Calculations on Hf2Nb2WC5 (space group R3m) with MACE-MPA-0 (machine-learned potential) yield a volume of 11.6 Å³ per atom.
Calculations on KBaPuO4 (space group I4mm) with r²SCAN+U yield a volume of 18.0 Å³ per atom.
With MACE-MPA-0 (machine-learned potential), we obtain for BaIn2 (space group Imma) (-0.75% biaxial strain in the (001) plane) a volume of 32.8 Å³ per atom.
With r²SCAN, we obtain for VWRhNi (space group Pmmm) a volume of 13.2 Å³ per atom.